Calculated properties

Crystal & Symmetry & Case & Theory & Median free path ℓ of the phonons that carry heat [nm] & Median v$_g$ of heat-carrying phonons [km/s] & Median τ of heat-carrying phonons [ps] \\
\hline
FrNiAlF$_6$ & Imma & at 600 K & r²SCAN+U & 1.1 & 1.9 & 0.67 \\
ZnIn$_2$SnO$_6$ & R3 & at 300 K & DFT (r2SCAN) & 59 & 2.9 & 16 \\
orthorhombic zinc monoantimonide & - & at 300 K & DFT (r2SCAN) & 110 & 2.0 & 39 \\